First-principles data

## Br4 Cu1 Fe1 (P$\bar{4}$2c, no. 112)
HSE06 hybrid DFT results
total spin moment: 0.00 μB/formula unit

## Al1 Ni7 P1 (Pmmm, no. 47)
DFT-LDA results
total magnetic moment: 0.00 μB/formula unit

## K1 Ni2 P2 (I4/mmm, no. 139)
DFT (PBE) results
magnetic moment per formula unit: 0.00 μB

## CoCu2 (P-3m1)
PBEsol+SOC results
net moment: 1.46 μB/formula unit